Computed values

r2SCAN meta-GGA run on In8IrSr2 [P4/mmm] finished: calculated bandgap energy = 0.00 eV
r2SCAN meta-GGA run on chlorosodalite (Al3ClNa4O12Si3) finished: high-frequency dielectric constant ε_∞ = 2.21, vibrational part of the static dielectric constant = 2.59, refractive index = 1.49, Δn = 0.000, electronic zero-frequency reflectivity R(0) = 0.038, electronic polarisability = 23.9 Å³ per formula unit; vs observed: refractive index = 1.483 (sodalite, at 589 nm, approximate)
r2SCAN meta-GGA run on Cu4Te2SeS [I-42m] finished: atomic volume = 21.5 Å^3/atom
r2SCAN+rVV10 with HSE06 band edges run on F-43m BAs(110) on Fm-3m YN(100) finished: E_v(BAs) - E_v(YN) = -0.488 eV, E_c(BAs) - E_c(YN) = 0.202 eV